Simulation summary

DFT-r2SCAN predicts that PrPtSn in Pnma has a ρλ along the worst axis of 33.4 ×10⁻¹⁶ Ω m².
DFT-r2SCAN predicts that La₈Ge₅As in I-4 has a ρλ along the worst axis of 49.5 ×10⁻¹⁶ Ω m².
DFT-r2SCAN gives TiNb₅Rh₆ in Immm a ρλ along the worst axis of 28.5 ×10⁻¹⁶ Ω m².
DFT-r2SCAN gives Ca₃Hf₂TaN₆ in C2/m a ρλ along the worst axis of 34.2 ×10⁻¹⁶ Ω m².
DFT-r2SCAN gives SrMnRuAs₂ in I-4m2 a ρλ along the worst axis of 41.5 ×10⁻¹⁶ Ω m².
DFT-r2SCAN gives Au₂ZnAl in Cm a ρλ along the worst axis of 19.2 ×10⁻¹⁶ Ω m².
DFT-r2SCAN gives Hf₂Ti₃P₂ in C2/m a ρλ along the worst axis of 36.7 ×10⁻¹⁶ Ω m².
DFT-r2SCAN predicts that BaCu₂As₂ in P4/mmm has a ρλ along the worst axis of 20.5 ×10⁻¹⁶ Ω m².